Computed values

DFT (r2SCAN) predicts that the (011) surface of MgIr3 in Imm2 has a surface energy per unit area of 2.40 J m-2.
r2SCAN+U gives Cs3Pu4Br12 in Im-3 a magnetic moment of 1.21 μ_B/atom.
DFT (LDA) predicts that InAl5P2As4 in P3m1 (at 0.5 GPa) has an average electron effective mass of 0.34 mₑ.
hybrid DFT (HSE06) gives a Cl-for-O substitution in potassium tetrathionate (KS₂O₃) in Cc (site 4a at 0.12 0.06 0.44) an ε(+/0) − Ev of 2.22 eV, an Ec − ε(+/0) of 2.90 eV, an ε(0/-) − Ev of 2.29 eV and an Ec − ε(0/-) of 2.82 eV.
DFT (r2SCAN) predicts that Ba₉O₂₄Sc₂Si₆ in R3̄ has a mean net atomic charge of Ba from Bader analysis of 1.61 e, a mean net atomic charge of Sc from Bader analysis of 2.15 e, a mean net atomic charge of Si from Bader analysis of 3.29 e and a mean net atomic charge of O from Bader analysis of -1.61 e.
mBEEF predicts that IrNi₅TaTi in Pmm2 (remark: doubtful: the average over energy may be far from the value at the Fermi level itself, and can even change the other way) has a D(E) averaged from about 0.2 eV below to about 0.2 eV above EF of 0.345 states/eV per atom.
DFT (r2SCAN) gives CaGdCuS3 in Cmcm an electron effective mass for density of states calculations of 1.2 mₑ, an effective conduction band density of states (300 K) of 3.3e+19 cm^-3, a separation between the lowest conduction band and the next one of the same spin of 0.44 eV, an effective mass of a hole (m*h) of 1.4 mₑ, a hole DOS effective mass of 1.8 mₑ and an effective density of states at the valence band edge at room temperature of 6.2e+19 cm^-3.
r2SCAN+rVV10 with HSE06 band edges predicts that Fm-3m GeTe(110) on I41/amd ScPO4(100) has a barrier height for holes going from GeTe to ScPO₄ of 4.45 eV and a barrier height for electrons going from ScPO₄ to GeTe of -1.97 eV.